[r2SCAN] O8Rb2Se2Sr (R-3m): electron mass (in the ab plane) = 0.51 m_e, electron mass (along c) = 0.60 m_e
[r2SCAN] Li2MgO4Zr (I-4m2): electron mass (in the ab plane) = 0.44 m_e, electron mass (along c) = 14 m_e
[r²SCAN+rVV10] Se3SrZr (Pnma): electron mass (along b) = 0.30 m_e, electron mass (along a) = 0.84 m_e, electron mass (along c) = 1.5 m_e
[r2SCAN] RbZn2(HPO4)(PO4) (P-1): electron mass (at 9° from b) = 0.49 m_e, electron mass (at 9° from a) = 0.54 m_e, electron mass (at 7° from the normal to the ab plane) = 0.57 m_e
[r²SCAN+rVV10] F5Ta (Pnma): electron mass (along a) = 2.3 m_e, electron mass (along c) = 6.4 m_e
[r²SCAN+rVV10] CrSbSe3 (Pnma): electron mass (along a) = 0.85 m_e, electron mass (along b) = 1.4 m_e, electron mass (along c) = 1.7 m_e
[r2SCAN] K2O17Ti8 (C2/m): electron mass (along a) = 6.3 m_e, electron mass (along b) = 7.3 m_e
[r²SCAN+rVV10] BaSc2Te4 (Pnma): electron mass (along b) = 0.28 m_e, electron mass (along c) = 0.83 m_e, electron mass (along a) = 1.3 m_e
[r²SCAN+rVV10] C24H30Fe4O14 (P-1): electron mass (along a) = 2.8 m_e
[r2SCAN] BaGaO5Sb (C2/c): electron mass (along b) = 0.33 m_e, electron mass (at 7° from [101]) = 0.34 m_e, electron mass (at 10° from [10−1]) = 0.38 m_e
[r2SCAN] ordered Mg0.5Cd0.5TiO3 (R3): electron mass (in the ab plane) = 3.1 m_e, electron mass (along c) = 6.9 m_e
[r²SCAN+rVV10] CrGeIn2Se6 (C2/c): electron mass (at 19° from a) = 1.4 m_e, electron mass (along b) = 1.7 m_e, electron mass (at 19° from the normal to the ab plane) = 2.2 m_e
[r2SCAN] BeCs2F4 (Pnma): electron mass (along b) = 0.45 m_e, electron mass (along c) = 0.46 m_e, electron mass (along a) = 0.49 m_e
[r²SCAN+rVV10] (H3O)SO3F (Pnma): electron mass (along a) = 0.54 m_e, electron mass (along b) = 0.57 m_e, electron mass (along c) = 0.60 m_e
[r²SCAN+U] Co4O13Sr6 (C2/m): electron mass (along b) = 1.8 m_e, electron mass (at 13° from c) = 38 m_e
[r²SCAN+rVV10] Cl4GaIn2Tl (P2/m): electron mass (along b) = 0.29 m_e, electron mass (normal to the bc plane) = 0.36 m_e, electron mass (along c) = 0.38 m_e
[r²SCAN+rVV10] C12H12BIN8Pb (P-1): electron mass (at 17° from [011]) = 1.9 m_e, electron mass (at 16° from [01−1]) = 5.5 m_e, electron mass (at 12° from the normal to the bc plane) = 37 m_e
[r2SCAN] AgF6Zn2 (P4_2/mnm): electron mass (in the ab plane) = 12 m_e
[r2SCAN] AlF6PdRb (Pnma): electron mass (along b) = 27 m_e, electron mass (along c) = 38 m_e
[r²SCAN+rVV10] BrCl5HfRb2 (I4mm): electron mass (in the ab plane) = 2.5 m_e, electron mass (along c) = 1.2 m_e
[r2SCAN] Li3ScSe6Y2 (C2/m): electron mass (along b) = 0.47 m_e, electron mass (at 6° from the normal to the bc plane) = 0.53 m_e, electron mass (at 6° from c) = 0.70 m_e
[r²SCAN+rVV10] C13H13NOS (P2_1): electron mass (along b) = 8.7 m_e, electron mass (at 2° from c) = 16 m_e, electron mass (at 2° from the normal to the bc plane) = 28 m_e
[r2SCAN] CsO3V (Pbcm): electron mass (along c) = 2.8 m_e, electron mass (along b) = 23 m_e
[r²SCAN+rVV10] GeMnS4 (C2/m): electron mass (along c) = 0.47 m_e, electron mass (along b) = 0.64 m_e, electron mass (normal to the bc plane) = 6.1 m_e
[r2SCAN] Cl4F2GeK2 (C2/m): electron mass (along b) = 0.60 m_e, electron mass (at 2° from c) = 0.70 m_e, electron mass (at 2° from the normal to the bc plane) = 1.5 m_e
[r²SCAN+U] MgCoCm2O6 (P2_1/c): electron mass (along b) = 7.1 m_e, electron mass (at 13° from the normal to the bc plane) = 8.9 m_e, electron mass (at 13° from c) = 39 m_e
[r2SCAN] Ba2CaO18P4V2 (Pc): electron mass (along b) = 40 m_e
[r2SCAN] K2PuO4(O2) (C2/m): electron mass (at 3° from a) = 21 m_e, electron mass (at 3° from the normal to the ab plane) = 27 m_e
[r²SCAN+rVV10] Ba3GeSe4 (Pmn2_1): electron mass (along c) = 0.31 m_e, electron mass (along b) = 0.31 m_e, electron mass (along a) = 49 m_e
[r²SCAN+rVV10] Cl8Pb2PuRb (Pmmm): electron mass (along a) = 38 m_e
[r2SCAN] Sr4Zr4O11 (Pm): electron mass (at 44° from c) = 0.75 m_e, electron mass (at 44° from the normal to the bc plane) = 1.1 m_e, electron mass (along b) = 1.8 m_e
[r²SCAN+U] CoO5PoSr (C2/c): electron mass (along b) = 0.44 m_e, electron mass (normal to the bc plane) = 0.49 m_e, electron mass (along c) = 0.67 m_e